With DFT-r2SCAN, we obtain for cubic ScRu<sub>2</sub>In in Fm-3m a volume of the unit cell of 262.6 Å³ and a number of formula units Z of 4.